1. Ta8Co (space group I4/mmm): HSE06 volume of the unit cell (Z = 2) 308.5 Å³
2. RbCaBrCl$_2$ (space group P4mm, #99): r²SCAN+rVV10 volume of the unit cell 161.6 Å³, number of atoms in the cell 5
3. WMoCuAl5 (space group P4/mmm): EAM (force field) volume of the unit cell (Z = 1) 129.3 Å³, volume per atom 16.17 Å³
4. CsCuUTeS$_2$ (space group Cmcm, #63): r²SCAN+rVV10 volume of the unit cell 735.1 Å³, number of atoms in the cell 24
5. Na$_2$CeYTe$_4$ (space group P2/m, #10): r²SCAN+rVV10 volume of the unit cell (Z = 1) 258.6 Å³, volume per atom 32.32 Å³
6. KYS$_2$ (space group R-3m, #166): r²SCAN+rVV10 volume of the unit cell (hexagonal axes, Z = 3) 305.9 Å³
7. Hg$_2$MgZnSe$_4$ (space group Ama2, #40): r²SCAN volume of the unit cell 860.2 Å³, number of formula units Z 4
8. MgZr$_4$Cu (space group P4/mmm, #123): r²SCAN volume of the unit cell (Z = 1) 127.6 Å³